* Hf4PdAg (space group Cmmm): DFT (PBEsol) lowest optical phonon frequency at Γ (imaginary shown as negative) 50.13 cm-1
* GeTe1−xSex (x = 0.133) (space group #160), random solid solution: r²SCAN+rVV10 enthalpy of mixing 5.3 meV/atom, interaction parameter of mixing Ω_mix 0.092 eV per shared site, density 6.03 g/cm^3, excess volume relative to Vegard's law 0.4 %
* Tl2FeF6 (space group #2): r²SCAN+U F 2p electron count per atom (filled states) 5.6, normalized first moment of the occupied F 2p projected density of states about E_F -4.25 eV
* La4GeAs2S (space group #10): r²SCAN+rVV10 volume per atom 28.8 A^3/atom
* AuGaAl (space group #216): r2SCAN meta-GGA volume per atom 18.3 A^3/atom
* LiS (space group #139): DD-r²SCANH computed E_g 3.39 eV
* NaLiTiS3 (space group #11): r2SCAN meta-GGA electron effective mass along [010] 0.68 mₑ, effective mass m_n* for electrons 18° away from the c axis 5.7 mₑ, effective mass of conduction electrons along a direction inclined 18° to the reciprocal lattice vector a* 20 mₑ
* Cs2SICl3Br2 (space group #42): r2SCAN meta-GGA conduction-band effective mass 0.54 mₑ
* Cs2NaCdF6 (space group #225), biaxially strained by +1.2% in the (001) plane: PET-MAD-S 1.6 (machine-learned potential) lowest optical phonon frequency at Γ (imaginary shown as negative) 61.37 cm-1
* FePd2Se2 (space group #72), dilute Cu dopant: r2SCAN meta-GGA (remark: it replaces Fe) solution energy referenced to the solute chemical potential at saturation 0.43 eV, relaxation volume ΔV_rel -0.3 Å³ per solute atom
* Au4CuIn4 (space group #121): MACE-MPA-0 (machine-learned potential) volume per atom 21.3 A^3/atom
* CoPt6Cu (space group Fm-3m): r2SCAN meta-GGA principal component of the electric field gradient at the cobalt site 0.00 ×10²¹ V/m², principal component of the electric field gradient at the copper site 0.00 ×10²¹ V/m²
* AuBe (space group #198): r2SCAN meta-GGA interband imaginary permittivity ε″ at 0.5 eV 22, interband imaginary permittivity ε″ at 0.75 eV 17, interband imaginary permittivity ε″ at 1 eV 40, interband imaginary permittivity ε″ at 1.25 eV 75, interband imaginary permittivity ε″ at 1.5 eV 35, interband imaginary permittivity ε″ at 2 eV 16
* ZrP2O7 (space group Pa-3), electrons: r²SCAN with spin–orbit coupling Seebeck coefficient α for a doping density of 1e+18/cm³ at 900 K -742 μV K⁻¹, Seebeck coefficient α for a doping density of 1e+19/cm³ at 900 K -544 μV K⁻¹, Seebeck coefficient α for a doping density of 1e+20/cm³ at 900 K -346 μV K⁻¹, Seebeck coefficient α for a doping density of 1e+21/cm³ at 900 K -154 μV K⁻¹
* Ca4Ir7Sb6 (space group #229): r2SCAN meta-GGA elastic constant C11 223 GPa, elastic constant C12 85.0 GPa, elastic constant C44 82.7 GPa
* Y2Rh2Si (space group #15): r2SCAN meta-GGA shear elastic modulus 32.6 GPa, Young's modulus 89.2 GPa, lateral contraction ratio ν 0.37, density 7.03 g/cm^3, bulk modulus B 114 GPa, universal anisotropic index 1.3